First-principles data

Crystal; Space group; Case; Functional; ⟨δ⟩ relative to a ¹⁸⁹Ir Mössbauer source [mm/s]
Ti5TaOs4; P4/mmm, #123; Os-189 Moessbauer spectrometry; r²SCAN; -1.07
C14 Laves phase GdOs2; -; Os-189 Moessbauer spectrometry; r²SCAN; -1.40